MgCd2Y3Cu3 in Amm2 by PBEsol => unit-cell volume (18 atoms) 363.4 Å³, volume per atom 20.19 Å³
LaScTa2O8 in Cm by SevenNet-l3i5 (machine-learned potential) => unit-cell volume (Z = 2) 333.9 Å³
Hf3Zr2C2N3 in R3m by PW91 => unit-cell volume (hexagonal axes, 30 atoms) 369.5 Å³
RuCo2PtRh2Al6 in Pmm2 by r²SCAN => unit-cell volume (Z = 1) 153.0 Å³, volume per atom 12.75 Å³
SnGeO4 in P-42_1m by PBEsol => unit-cell volume 129.4 Å³, number of formula units Z 2, volume per atom 10.78 Å³
RbAlH4 in I4_1/amd by r2SCAN+rVV10 => unit-cell volume (24 atoms) 389.3 Å³
defect stannite ZnIn2Se4 in I-42m by MACE-MPA-0 (machine-learned potential) => unit-cell volume (Z = 2) 403.8 Å³
RuWO5 in I4mm by PBE => unit-cell volume (14 atoms) 241.1 Å³, volume per atom 17.22 Å³
β-SbO2 in C2/c by LAK => unit-cell volume (24 atoms) 315.6 Å³
CaZn in P4/mmm by optB88-vdW => unit-cell volume (2 atoms) 45.97 Å³
CsRbTl2F4 in P2/m by r²SCAN => unit-cell volume 185.0 Å³, number of atoms in the cell 8
MgGeO3 in P2_1/m by MACE-MPA-0+D3(BJ) (machine-learned potential) => unit-cell volume 122.6 Å³, number of atoms in the cell 10
ReP2H8I6 in Fm-3m by r2SCAN+rVV10 => unit-cell volume (68 atoms) 1534 Å³
Na2S in Cmce by r²SCAN => unit-cell volume (12 atoms) 263.2 Å³, volume per atom 21.93 Å³
Ta2Si3Ge5 in R3m by r²SCAN => unit-cell volume (hexagonal axes) 677.6 Å³, number of formula units Z 3
MnPt2Sb in I4/mmm by optB88-vdW => unit-cell volume (8 atoms) 138.1 Å³
Ba4Ca3ScSb4 in I-42m by PET-OMat-S (machine-learned potential) => unit-cell volume (Z = 2) 884.1 Å³
ordered In0.2Al0.8N in I-4 by PET-OMat-S (machine-learned potential) => unit-cell volume 231.2 Å³, number of atoms in the cell 20
CuTe2 in P-3m1 by r2SCAN+D4 => unit-cell volume (3 atoms) 69.81 Å³, volume per atom 23.27 Å³
ZnGeS3 in R-3 by r²SCAN => unit-cell volume (hexagonal axes) 592.4 Å³, number of atoms in the cell 30, volume per atom 19.75 Å³
RbKHgSb in P6_3mc by r²SCAN => unit-cell volume 308.8 Å³, number of formula units Z 2
LaCu2Ga3 in P6/mmm by PBEsol => unit-cell volume 101.4 Å³, number of formula units Z 1, volume per atom 16.89 Å³
Te4Sb3AsCl4 in Cm by r2SCAN+D3(BJ) => unit-cell volume (24 atoms) 744.3 Å³
Cs2MgZn2Se4 in C2/m by r2SCAN+rVV10 => unit-cell volume 496.3 Å³, number of formula units Z 2